Computed values

Formula  Space group  System  measured  Method  Remark  Result
SrAu2Al  Pnma  -  -  DFT-r2SCAN  -  N(E$_F$) with SOC 0.27 per eV per atom
MgIn2N2  R-3m  -  -  DFT-r2SCAN  -  minimum In–N interatomic distance 2.22 Å; minimum Mg–N interatomic distance 2.31 Å
orthorhombic V$_4$Nb$_2$O$_9$  No. 60  -  -  r2SCAN+U with independent particles and r2SCAN+U's gap  -  polarization-dependent absorption edge shift 0.05 eV; independent-particle electronic dielectric constant 8.25; absorption coefficient at 589 nm 33.97 per μm; maximum theoretical power conversion efficiency (PCE) of a solar absorber layer 30 nm thick 19.9 %
tetragonal ThCl$_4$  No. 141  -  formation enthalpy = -1186.6 kJ/mol (298.15 K)  r2SCAN+SOC  -  E$_{form}$ -2.5 eV per atom
monoclinic Bi$_6$Cs$_2$O$_3$S$_6$Cl$_2$  No. 12  -  -  DFT-r2SCAN  -  D$_{calc}$ 6.28 g/cm3; formation energy with respect to competing phases 35 meV per atom; cohesive energy 3.34 eV per atom
Hg2CdSe3  Cc  -  -  DFT-HSE06  -  calculated band gap E$_g$ 0.4 eV
Al$_3$PdSr  -  film, in (100) orientation,, about 13 Å thick, with Sn for the outermost Al  -  HISS  -  electron work function 4.0 eV
Re(0001)/shcherbinaite-type V$_2$O$_5$(001) interface  -  -  -  r2SCAN+rVV10  the interface didn't stay intact; this method failed its lab check  reversible work per unit area to separate the interface into two free surfaces 1.50 J m-2; work of adhesion (limited to the metal's work of cohesion) 1.50 J m-2; equilibrium contact angle 122 degrees